Simulation summary

compound & space group & theory & result \\
\hline
monoclinic C$_8$H$_{12}$Cl$_2$CuN$_6$ & #14 & r2SCAN+rVV10 & magnetic moment at the Cu site 0.63 μ_B; magnetic moment at the Cl site 0.09 μ_B \\
triclinic YbPt(CO$_3$)$_2$ & #2 & r2SCAN meta-GGA & magnetic moment at the Yb site 0.29 μ_B; magnetic moment at the Pt site -0.17 μ_B \\
IrO$_6$Sr$_2$Zr & Fm$\bar{3}$m & r2SCAN meta-GGA & magnetic moment at the Ir site 0.46 μ_B; magnetic moment at the O site 0.06 μ_B \\
hexagonal Sc$_4$ZnC$_2$Sb & #187 & r2SCAN meta-GGA & magnetic moment at the Zn site 0.18 μ_B \\
triclinic KLiNp$_2$Cl$_8$ & #2 & r2SCAN+U & magnetic moment at the Np site 3.68 μ_B \\
tetragonal Fe$_2$Ni$_9$Ag & #123 & r2SCAN meta-GGA & magnetic moment at the Fe site 3.15 μ_B \\
rhombohedral Cs$_3$Pu$_2$Cl$_9$ & #167 & r2SCAN+U & magnetic moment at the Pu site 4.66 μ_B \\
monoclinic Fe$_9$Ge & #12 & r2SCAN meta-GGA & magnetic moment at the Ge site -0.11 μ_B \\
monoclinic Co$_2$Ni$_6$Rh & #12 & r2SCAN meta-GGA & magnetic moment at the Co site 2.05 μ_B; magnetic moment at the Rh site 0.88 μ_B \\
orthorhombic ordered Mn$_3$Ge$_{0.5}$Si$_{0.5}$ & #38 & r2SCAN meta-GGA & magnetic moment at the Ge site -0.07 μ_B; magnetic moment at the Si site -0.07 μ_B \\
rhombohedral Ra$_2$AmSbO$_6$ & #166 & r2SCAN meta-GGA & magnetic moment at the Am site 5.37 μ_B \\
rhombohedral YTi$_3$Fe$_8$ & #160 & r2SCAN meta-GGA & magnetic moment at the Y site -0.39 μ_B \\